Computed values

- Sc6Ni2Ru (Immm): r²SCAN net spin moment 0.06 μ_B/atom
- Sc3CrC4 (Immm): r²SCAN net spin moment 0.00 μ_B/atom
- VSnO₄ (I4₁md), (1 0 0) facet, 9.8 Å thick film: BEEF-vdW net spin moment 0.17 μ_B/atom
- CuMgO2 (C2): r²SCAN net spin moment 0.00 μ_B/atom
- Sr₂LaY₃Bi₂Se₁₂ (Pc): r²SCAN net spin moment 0.00 μ_B/atom
- Na2Mn3O7 (P-1): r2SCAN+U (remark: the magnetic order is undecided) net spin moment 0.75 μ_B/atom
- Tl₂VF₄ (I4/mmm): r2SCAN+U net spin moment 0.00 μ_B/atom
- RbFeAs₂O₇ (P-1): r2SCAN+U net spin moment 0.00 μ_B/atom
- γ-MnS (P6₃mc), moments aligned ↑↑↓↓: rev-vdW-DF2 net spin moment 0.00 μ_B/atom
- TaV₄Mn (F-43m): r²SCAN net spin moment 0.12 μ_B/atom
- KInPuCl₅ (P-1): r2SCAN+U net spin moment 0.62 μ_B/atom
- Ba₄Mn₆BiSbAs₆ (P4mm): r²SCAN net spin moment 0.00 μ_B/atom
- Ba(AsF₆)₂ (P-4m2): HSE06+D3 net spin moment 0.00 μ_B/atom
- Cs4NpBr7 (C2/m): r2SCAN+rVV10 net spin moment 0.33 μ_B/atom
- Hf₃Rh₂C₂ (P-3m1): r²SCAN net spin moment 0.00 μ_B/atom
- CaAgNiReO6 (P21): r2SCAN+U net spin moment 0.00 μ_B/atom
- Sc₃CoRu₂Ga₃ (P-62m): r²SCAN net spin moment 0.05 μ_B/atom
- Na₂FeOsO₆ (C2/m): r2SCAN+U net spin moment 0.40 μ_B/atom
- Pd3In7 (Im-3m): r²SCAN net spin moment 0.00 μ_B/atom
- TaNi₄Pb (Cmcm): r²SCAN net spin moment 0.00 μ_B/atom
- CdSb₂O₆ (P312): r²SCAN net spin moment 0.00 μ_B/atom
- Ba₄NiNbO₈ (Cmmm): r²SCAN net spin moment 0.07 μ_B/atom
- ThHf₂Fe₉ (R3m): r²SCAN net spin moment 1.63 μ_B/atom
- CaBi₂ZrS₆ (R-3m): r²SCAN net spin moment 0.00 μ_B/atom